First-principles data

Compound, Symmetry, System, Functional, Remark, Result
orthorhombic PbMgF4, "Cmc2_1, no. 36", -, r2SCAN+rVV10, -, G-modulus 29 GPa; modulus of elasticity 78 GPa
tetragonal Hf2IrZn, "P4/mmm, no. 123", -, r2SCAN, -, calculated E_gap 0.00 eV
MnCoGa2, I4/mmm, -, r2SCAN, "metallic, and in good metals electrons carry most of the heat", K/G 1.80; longitudinal sound velocity 5.30 km/s; shear-wave speed c_s 2.99 km/s; average sound velocity 3.33 km/s; Debye temperature 420 K; minimum lattice contribution to the thermal conductivity 1.1 W m⁻¹ K⁻¹
PbO(100)/BaNiO3(10-10), -, -, r2SCAN+rVV10, -, ideal work of separation (W_sep) 0.42 J/m^2; shortest nearest-neighbor distance across the interface 2.86 Å; interface dipole potential step ΔV 0.72 eV
monoclinic La2RuSi2, "C2/m, no. 12", -, r2SCAN, -, number of 5d electrons per lanthanum atom in filled states 2.2; barycentre of the filled part of the La 5d band referenced to the Fermi energy -2.02 eV; number of 4f electrons per lanthanum atom in filled states 0.2; barycentre of the filled part of the La 4f band referenced to the Fermi energy -1.57 eV; number of 4d electrons per ruthenium atom in filled states 7.4; barycentre of the filled part of the Ru 4d band referenced to the Fermi energy -2.40 eV
CoNi, P4/nmm, 4 + 4 superlattice, LDA (VWN), -, calculated E_gap 0.00 eV
L10 CuAu, -, -, r2SCAN, -, unscreened Drude plasma energy 8.78 eV; lowest principal unscreened plasma frequency 8.53 eV; LSPR quality factor −ε′/ε″ (λ = 633 nm) 1.3; solar absorptance α_s (opaque) 21 %; daylight transmittance of a 10 nm film 42 %; spectral extent of optical hyperbolicity 0.00 eV
monoclinic AgCo2GaF8, "C2/m, no. 12", -, r2SCAN+U, -, minimum gallium–fluorine bond distance d_min 1.88 Å; minimum cobalt–fluorine bond distance d_min 2.01 Å; minimum silver–fluorine bond distance d_min 2.24 Å
PrInO3, Pnma, Sn on In's site, DD-RSH-CAM, further charges may be stable; 4f levels left out, (+/-) level relative to the valence band maximum 4.92 eV; (+/-) level's depth below the conduction band minimum 0.33 eV
monoclinic Ra2Ca(BO3)2, "C2/m, no. 12", -, r2SCAN, -, m_h* (∥ b) 1.6 m0; hole mass 9° off the bc-plane normal 3.5 m0; hole effective mass at 9 degrees from the crystallographic c direction 45 m0
cubic CoSnGe, "F-43m, no. 216", -, r2SCAN, -, spectral reflectance R(λ) at 450 nm 43 %; spectral reflectance R(λ) at 550 nm 61 %; spectral reflectance R(λ) at 633 nm 50 %; spectral reflectance R(λ) at 650 nm 49 %
tetragonal SrLa2S2F4, "I4/mmm, no. 139", free carriers (electrons), r2SCAN with spin–orbit coupling, -, maximum PF/τ at 300 K 4.9 ×10¹⁰ W/(m K² s); maximum PF/τ at 600 K 11 ×10¹⁰ W/(m K² s); maximum PF/τ at 900 K 16 ×10¹⁰ W/(m K² s)